Computed values

Pm-3m YPd3(100) on P42/mnm MgF2(100)
functional: r2SCAN+rVV10 with HSE06 band edges
remark: this method failed a lab check: a barrier's change between two metals on one substrate
electron barrier: 1.89 eV
hole barrier: 7.74 eV

interface between Ta₀.₈Ca₀.₂O₂.₂ and GaN
functional: r2SCAN with hybrid band edges
remark: a learned potential made the glass; this method failed a lab check: barrier for electrons
electron barrier: 1.271 eV

V3Pt on InP(001)
functional: r2SCAN with HSE06 band edges
remark: this method failed its lab check
electron barrier: 0.49 eV
hole barrier: 0.84 eV

fcc Al (110) on cubic BeS (110)
functional: r2SCAN+rVV10 with HSE06 band edges
remark: this method failed a lab check: a barrier's change between two metals on one substrate
electron barrier: 1.05 eV
hole barrier: 3.03 eV

P substituting for Si at the Ti(0001)/4H-SiC(0001) interface, 3.05×10¹⁴ cm⁻²
functional: HSE06
remark: the cell has a built-in field; a lone dopant may differ; an idealized interface; the same calculation in r2SCAN failed its lab check on Si and Ge
electron barrier: 0.66 eV
hole barrier: 2.48 eV

NbO on InP(001)
functional: r2SCAN with HSE06 band edges
remark: this method failed its lab check
electron barrier: 0.59 eV
hole barrier: 0.75 eV

tetragonal Mo₅Ge₃ (100) on tetragonal Ba₄As₂O (001)
functional: r2SCAN+rVV10 with HSE06 band edges
remark: this method failed a lab check: a barrier's change between two metals on one substrate
electron barrier: 0.89 eV
hole barrier: 0.24 eV

single-layer GeS/Sb (0001) interface
functional: r2SCAN+rVV10 with HSE06 band edges
remark: this method failed a lab check: a barrier's change between two contacts, against spectra
electron barrier: 1.144 eV
hole barrier: 1.255 eV

PdSn–GaN (0001̄) interface
functional: r2SCAN with HSE06 band edges
remark: this method failed its lab check
electron barrier: 1.68 eV
hole barrier: 1.47 eV

single-layer WSSe (Se side down)/In (101) interface
functional: r2SCAN+rVV10 with HSE06 band edges
remark: this method failed a lab check: a barrier's change between two contacts, against spectra
electron barrier: 0.677 eV
hole barrier: 1.253 eV

TiN–InGaP₂ (110) interface
functional: r2SCAN with HSE06 band edges
remark: this method failed a lab check: a barrier's change between two contacts on one III–V crystal; this method failed a lab check: a barrier's change between two nitrides or other such compounds on Si or Ge
electron barrier: 0.605 eV
hole barrier: 1.13 eV

I4/mmm In(001) on Pbca HfO2(010)
functional: r2SCAN+rVV10 with HSE06 band edges
remark: this method failed a lab check: a barrier's change between two metals on one substrate
electron barrier: 1.44 eV
hole barrier: 4.57 eV

Pm-3m FeCo(110) on Pnma MoO3(100)
functional: r2SCAN+rVV10 with HSE06 band edges
remark: this method failed a lab check: a barrier's change between two metals on one substrate
electron barrier: 0.23 eV
hole barrier: 2.98 eV

VP–Si (110) interface
functional: r2SCAN with HSE06 band edges
remark: this method failed its lab check
electron barrier: 0.51 eV
hole barrier: 0.61 eV

Na–CdZnTe₂ (110) interface
functional: r2SCAN with HSE06 band edges
remark: this method failed a lab check: a barrier's change between two contacts on one III–V crystal; this method failed a lab check: a barrier's change between two nitrides or other such compounds on Si or Ge
electron barrier: 0.405 eV
hole barrier: 1.07 eV

tetragonal YSi₂ (001) on cubic ZnS (110)
functional: r2SCAN+rVV10 with HSE06 band edges
remark: this method failed a lab check: a barrier's change between two metals on one substrate
electron barrier: 1.61 eV
hole barrier: 1.79 eV

Ti3AlC2 on diamond(111)
functional: r2SCAN with HSE06 band edges
remark: this method failed its lab check
electron barrier: 4.35 eV
hole barrier: 0.94 eV

interface between MgN₀.₁₈O₀.₇₃ and Si
functional: r2SCAN with hybrid band edges
remark: a learned potential made the glass; this method failed its lab check
electron barrier: 0.658 eV
hole barrier: 2.044 eV

tetragonal Nb₅Te₄ (110) on orthorhombic GeSe (100)
functional: r2SCAN+rVV10 with HSE06 band edges
remark: this method failed a lab check: a barrier's change between two metals on one substrate
electron barrier: 0.55 eV
hole barrier: 0.78 eV

single-layer WSi₂N₄/TaN (110) interface
functional: r2SCAN+rVV10 with HSE06 band edges
remark: the sheet didn't stay whole; this method failed a lab check: a barrier's change between two contacts, against spectra
electron barrier: 0.569 eV
hole barrier: 2.125 eV

single-layer MoSi₂N₄/Nb (100) interface
functional: r2SCAN+rVV10 with HSE06 band edges
remark: this method failed a lab check: a barrier's change between two contacts, against spectra
electron barrier: -0.048 eV
hole barrier: 2.425 eV

orthorhombic AuSn₄ (010) on cubic Mg₃NF₃ (100)
functional: r2SCAN+rVV10 with HSE06 band edges
remark: this method failed a lab check: a barrier's change between two metals on one substrate
electron barrier: 2.69 eV
hole barrier: 2.79 eV

orthorhombic BaPd (010) on antifluorite K₂S (110), fit 3
functional: r2SCAN+rVV10 with HSE06 band edges
remark: this method failed a lab check: a barrier's change between two metals on one substrate
electron barrier: 0.317 eV
hole barrier: 3.04 eV

Im-3m Nb(110) on Pnma Cs2S(001)
functional: r2SCAN+rVV10 with HSE06 band edges
remark: this method failed a lab check: a barrier's change between two metals on one substrate
electron barrier: 0.704 eV
hole barrier: 2.51 eV